Computed values

| crystal | symmetry | case | functional | enthalpy of formation [eV per atom] |
|---|---|---|---|---|
| NaFeSe2 | Pna21 | - | r2SCAN meta-GGA | -0.77 |
| F8 Sn1 Ti1 | No. 3 | - | r2SCAN+rVV10 | -3.10 |
| Cu1 O6 Ru1 Sr2 | No. 148 | - | r2SCAN meta-GGA | -1.89 |
| P2 Ti1 W1 | No. 44 | - | DFT (PBE) | -0.84 |
| ThCuAsO | P4/nmm | - | r2SCAN meta-GGA | -2.12 |
| ordered LiZnAs0.5P0.5 | No. 115 | (1+1) SL | DFT (PBEsol) | -0.52 |
| ordered BaMg1.5Cd0.5 | No. 166 | - | r2SCAN meta-GGA | -0.15 |
| WSeS | P-3m1 | - | r2SCAN+D4 | -0.76 |